Calculated properties

r²SCAN predicts that tetragonal calcium dihydride [P42/mnm] (ISPIN = 1) has a ρ of 1.49 g/cm^3 and a cohesive energy per atom of 2.80 eV/atom. Measurements on CaH2 (Pnma) find a cohesive energy of 2.75 eV per atom. Measurements on CaH2 (distorted PbCl2 type, Pnma) find a density of 1.9 g/cm³.
HSE gives monoclinic Zn3In3AsP2Te3 [Cm] a ρ of 5.287 g/cm^3, a mean nearest-neighbour distance of 2.499 Å, a cell length a of 7.403 Å, a b-axis length of 12.82 Å, a lattice constant c of 7.437 Å and an angle between the a and c axes of the conventional cell of 109.4 degrees.
r2SCAN+U predicts that monoclinic MgMo2O4 [P2/m] has a ρ of 5.68 g/cm^3.
r²SCAN gives tetragonal NaSn5 [P-421m] a ρ of 5.68 g/cm^3.
a learned potential gives amorphous Si50Y35Al15 oxynitride with 9% N a mass density of 3.542 g/cm^3, an atomic number density of 75.370 atoms/nm³ and an average cation coordination number of 4.940.
r²SCAN predicts that cubic stannic selenide [Fd-3m] has a ρ of 5.62 g/cm^3, an energy relative to the most stable decomposition products of 6 meV/atom and a cohesive energy per atom of 3.19 eV/atom. In the lab, SnSe2 (P-3m1) shows a cohesive energy of 3.03 eV per atom (heats of formation). In the lab, SnSe2 (trigonal, P-3m1) shows a density of 6.01 g/cm³.
r2SCAN+U+rVV10 predicts that monoclinic AgV5O13 [C2/m] (ISPIN = 1) has a ρ of 4.17 g/cm^3.
r2SCAN+rVV10 gives WAs2 [C2/m] a ρ of 10.96 g/cm^3, an energy relative to the most stable decomposition products of 4 meV/atom, a cohesive energy per atom of 4.93 eV/atom and a DOS at E_F of 0.34 per eV per atom.
HSE predicts that cubic Ca2YSbO6 [Fm-3m] has a ρ of 4.622 g/cm^3, a mean nearest-neighbour distance of 2.164 Å, a cell length a of 8.222 Å and a Ca-site bond length averaged over the 12 nearest neighbours of 2.909 Å.
r²SCAN predicts that tetragonal Sr2YSnN3 [P-4m2] has a ρ of 5.29 g/cm^3, an energy relative to the most stable decomposition products of 128 meV/atom and a cohesive energy per atom of 4.56 eV/atom.
r²SCAN predicts that rhombohedral YReFe2B2 [R-3m] has a ρ of 9.13 g/cm^3, an energy relative to the most stable decomposition products of 127 meV/atom, a cohesive energy per atom of 5.82 eV/atom and a DOS at E_F of 0.41 per eV per atom.
r²SCAN gives orthorhombic PuNiC2 [Amm2] a ρ of 10.7 g/cm^3.
r2SCAN+rVV10 gives cubic SbI4 [P-43m] a ρ of 4.88 g/cm^3, an energy relative to the most stable decomposition products of 152 meV/atom, a cohesive energy per atom of 1.86 eV/atom and a DOS at E_F of 0.42 per eV per atom.
r²SCAN gives monoclinic ordered Mo0.5W0.5Pt2Pd2 [P2/m] ((1+1) SL) a ρ of 16.39 g/cm^3, a mean nearest-neighbour distance of 2.718 Å, a cell length a of 6.174 Å, a b-axis length of 3.887 Å, a lattice constant c of 6.273 Å and an angle between the a and c axes of the conventional cell of 90.71 degrees.
r²SCAN gives tetragonal Sc2InAl2 [P4/mbm] a ρ of 4.25 g/cm^3, an energy relative to the most stable decomposition products of 112 meV/atom, a cohesive energy per atom of 3.96 eV/atom and a DOS at E_F of 0.31 per eV per atom.
HSE gives tetragonal Ca2TiO3F2 [P4/nmm] a ρ of 3.454 g/cm^3, a mean nearest-neighbour distance of 2.069 Å, a cell length a of 3.690 Å, a lattice constant c of 15.12 Å and a mean distance between the Ca site and its first-shell neighbors of 2.441 Å.